Crystal & Symmetry & Case & Method & Remark & Hole mass (harmonic mean over directions) [m_e] \\
\hline
InAl$_{5}$Sb$_{6}$ & #6 & -0.5% biaxial strain in the (001) plane & DFT (LDA) & - & 0.160 \\
MgZn$_{4}$Te$_{2}$Se$_{3}$ & #8 & - & DFT-PBEsol & doubtful: two programs disagree under PBEsol & 0.239 \\